Computed values

## SrTa2O6 [P4/mmm]
WC results
calculated bandgap: 2.10 eV
measured: SrTa2O6 (phase not stated): band gap 4.4 eV (powder)

## HgZnGeTe4 [I-4]
hybrid DFT (HSE06) results
calculated bandgap: 1.40 eV

## rubidium yttrium selenide (RbYSe2) [R3m], on the lattice of KYSe2
hybrid DFT (HSE06) results
calculated bandgap: 2.94 eV

## Ag3BO3 [R32]
DFT (r2SCAN) results
calculated bandgap: 0.00 eV

## Ir3Sn4 intermetallic [C2/m], -3.6% uniaxial strain along [100]
r2SCAN-L results
calculated bandgap: 0.00 eV

## InAlCl6 [C2], +1.5% uniaxial strain along [100], other dimensions held
HSE06+D3 results
calculated bandgap: 5.24 eV

## calcium tin vanadium fluoride (CaSnVF6) [P-31c]
hybrid DFT (HSE06) results
calculated bandgap: 2.87 eV

## Mg10Si3O14(OH)4 [Pnn2]
hybrid DFT (HSE06) results
calculated bandgap: 7.11 eV

## ScPd2Sb [I4/mmm]
hybrid DFT (HSE06) results
calculated bandgap: 0.00 eV

## BaTbMn2O5 [P4/nmm]
r2SCAN+U results
remark: 4f levels left out
calculated bandgap: 0.00 eV

## sodium palladium bromide (Na2PdBr5) [Cmcm]
hybrid DFT (HSE06) results
calculated bandgap: 0.00 eV

## yttrium scandium phosphide (Y2ScP3) [P-3m1]
hybrid DFT (HSE06) results
calculated bandgap: 0.00 eV

## TiRuIrAl intermetallic [F-43m]
GW (G0W0 from HSE06) results
calculated bandgap: 0.73 eV

## rubidium aluminum sulfide (RbAlS2) [P4_2/m]
TASK results
calculated bandgap: 5.68 eV

## InGa3As4 [I-42m], at 1.5 GPa
DFT-PBEsol results
calculated bandgap: 0.27 eV
measured: In0.25Ga0.75As (alloy, F-43m): band gap 1.18 eV (film, strained on GaAs, optical measurement)

## zirconium sulfide (ZrS), thin (100)-oriented layer, about 9 Å thick
rVV10 results
calculated bandgap: 0.00 eV

## Y2ZnGa [P4/mmm]
MS2 results
calculated bandgap: 0.00 eV

## Rb2TiTeO6 [R3]
DFT (r2SCAN) results
calculated bandgap: 2.76 eV

## SeF [P1]
hybrid DFT (HSE06) results
calculated bandgap: 2.57 eV

## C6H3I2NSe3 [P-1]
GW (G0W0 from HSE06) results
calculated bandgap: 1.85 eV

## barium thulium silver selenide (BaTmAgSe3) [Cmcm]
hybrid DFT (HSE06) results
remark: 4f levels left out
calculated bandgap: 2.04 eV

## indium selenide (InSe2) [C2/m]
GW (G0W0 from r2SCAN) results
calculated bandgap: 1.02 eV

## NbRh2Al3 [P4/mmm], -2% biaxial strain in the (001) plane
DFT-PBEsol results
calculated bandgap: 0.00 eV

## barium chromium nitride (Ba5CrN5) [C2/m]
DD-r2SCANH with spin-orbit coupling results
calculated bandgap: 0.53 eV